First-principles data

At the DFT-r2SCAN level, monoclinic Ag₂Au₈Al (No. 12) shows a shear modulus of 23.2 GPa, a Young's modulus of 66.0 GPa, a Poisson ratio of 0.42, a density of 16 g/cm³, a hydrostatic bulk modulus of 141 GPa and a universal anisotropy index of 1.6.

According to r²SCAN+U, orthorhombic CuPd₂PtO₆ (No. 65) has a mean Bader basin volume (Cu) of 9.8 Å³, a mean Bader basin volume (Pd) of 11.5 Å³, a mean Bader basin volume (Pt) of 16.1 Å³ and a mean Bader basin volume (O) of 10.2 Å³.

According to r²SCAN+rVV10, orthorhombic Rb₄PbP₂Se₈ (No. 72) has an electron mass (along c) of 0.63 m_e, an electron mass (along a) of 0.85 m_e and an electron mass (along b) of 7.6 m_e.

According to PET-OMAD-S (machine-learned potential), tetragonal Mg₃TiRh₄ (No. 123) has a lowest optical phonon at the zone centre (negative if imaginary) of 124.6 cm⁻¹.

At the DD-RSH-CAM with spin-orbit coupling level, zinc-blende CdTe shows a calculated band gap of 1.80 eV. Experiment gives CdTe (F-43m) a band gap of 1.4 eV (298 K, direct).

At the DFT-r2SCAN level, hexagonal Ca₃(BO₃)As (No. 194) shows an energy above hull of 0.0 meV/atom, a cohesive energy of 5.61 eV/atom and a density of 3.12 g/cm³.

At the PET-OMat-S (machine-learned potential) level, NbMoSiC3 (P3m1) (P3m1 order with 36% unlike pairs) shows a volume of 12.6 Å³ per atom.

At the optB88-vdW level, monoclinic Ba₂Bi₂O₂Se₃ (No. 12) (remark: doubtful) shows a hole mass (harmonic mean over directions) of 0.436 m_e.